Simulation summary

According to r2SCAN, Ca3Cu8Ag (R3m, no. 160) has a Cu 3d PDOS per atom integrated over occupied states of 9.8, a barycentre of the filled part of the Cu 3d band referenced to the Fermi energy of -3.12 eV, an Ag 4d PDOS per atom integrated over occupied states of 9.9 and a barycentre of the filled part of the Ag 4d band referenced to the Fermi energy of -5.00 eV. At the r2SCAN level, Co2B (Pnma, no. 62) shows a Co 3d PDOS per atom integrated over occupied states of 7.8, a barycentre of the filled part of the Co 3d band referenced to the Fermi energy of -2.45 eV, a B 2p PDOS per atom integrated over occupied states of 2.8 and a barycentre of the filled part of the B 2p band referenced to the Fermi energy of -4.55 eV. According to r2SCAN+U, NaMnGeF5 (C2/c, no. 15) has a Mn 3d PDOS per atom integrated over occupied states of 5.1, a band center ε_3d − E_VBM of occupied Mn states of -1.73 eV, a Ge 4s PDOS per atom integrated over occupied states of 1.7, a band center ε_4s − E_VBM of occupied Ge states of -4.27 eV, a Ge 4p PDOS per atom integrated over occupied states of 0.9 and a band center ε_4p − E_VBM of occupied Ge states of -4.53 eV. According to r2SCAN, Pd5Cu2Au5 (C2/m, no. 12) has a Pd 4d PDOS per atom integrated over occupied states of 9.4, a barycentre of the filled part of the Pd 4d band referenced to the Fermi energy of -2.18 eV, a Cu 3d PDOS per atom integrated over occupied states of 9.8, a barycentre of the filled part of the Cu 3d band referenced to the Fermi energy of -2.08 eV, an Au 5d PDOS per atom integrated over occupied states of 9.7 and a barycentre of the filled part of the Au 5d band referenced to the Fermi energy of -4.18 eV. At the r2SCAN level, CeEu2Si4 (Immm, no. 71) shows a Ce 5d PDOS per atom integrated over occupied states of 2.3, a barycentre of the filled part of the Ce 5d band referenced to the Fermi energy of -2.42 eV, a Ce 4f PDOS per atom integrated over occupied states of 1.1, a barycentre of the filled part of the Ce 4f band referenced to the Fermi energy of -0.31 eV, a Eu 5d PDOS per atom integrated over occupied states of 1.8 and a barycentre of the filled part of the Eu 5d band referenced to the Fermi energy of -2.40 eV. According to r2SCAN, Ba3Zn3Ga (C2/m) has a Ga 4p PDOS per atom integrated over occupied states of 3.5 and a barycentre of the filled part of the Ga 4p band referenced to the Fermi energy of -1.74 eV. At the r2SCAN+rVV10 level, C20H22Cl2N2O6PdS2 (P-1, no. 2) shows a C 2p PDOS per atom integrated over occupied states of 2.8, a band center ε_2p − E_VBM of occupied C states of -5.36 eV, an O 2p PDOS per atom integrated over occupied states of 4.4, a band center ε_2p − E_VBM of occupied O states of -4.06 eV, a S 3p PDOS per atom integrated over occupied states of 3.1 and a band center ε_3p − E_VBM of occupied S states of -4.57 eV. According to r2SCAN, Y2CuSn4 (Amm2) has a Sn 5p PDOS per atom integrated over occupied states of 2.8 and a barycentre of the filled part of the Sn 5p band referenced to the Fermi energy of -3.01 eV. At the r2SCAN level, Ca3AlTi2Si3O14F (P-1, no. 2) shows an Al 3p PDOS per atom integrated over occupied states of 0.6, a band center ε_3p − E_VBM of occupied Al states of -4.79 eV, a Ti 3d PDOS per atom integrated over occupied states of 1.9, a band center ε_3d − E_VBM of occupied Ti states of -3.01 eV, a Si 3p PDOS per atom integrated over occupied states of 0.9 and a band center ε_3p − E_VBM of occupied Si states of -3.94 eV. At the r2SCAN+U level, Mo3(PO4)4 (P21/c) shows a Mo 4d PDOS per atom integrated over occupied states of 3.7, a band center ε_4d − E_VBM of occupied Mo states of -4.19 eV, a P 3p PDOS per atom integrated over occupied states of 1.0, a band center ε_3p − E_VBM of occupied P states of -6.65 eV, an O 2p PDOS per atom integrated over occupied states of 5.0 and a band center ε_2p − E_VBM of occupied O states of -4.41 eV. At the r2SCAN level, PdCuAs6 (C2/m, no. 12) shows an As 4p PDOS per atom integrated over occupied states of 3.3 and a barycentre of the filled part of the As 4p band referenced to the Fermi energy of -3.77 eV. According to r2SCAN, Na4PaPu3S8 (R-3m, no. 166) has a Pa 6d PDOS per atom integrated over occupied states of 2.3, a Pa 5f PDOS per atom integrated over occupied states of 1.8, a barycentre of the filled part of the Pa 5f band referenced to the Fermi energy of -1.58 eV, a Pu 6d PDOS per atom integrated over occupied states of 1.9, a Pu 5f PDOS per atom integrated over occupied states of 5.4 and a barycentre of the filled part of the Pu 5f band referenced to the Fermi energy of -0.99 eV.